Compound & Symmetry & Method & Conventional cell volume [Å³] & Number of formula units Z \\
\hline
Ni5Pt4 & C2/m & DFT (r2SCAN) & 235.4 & 2 \\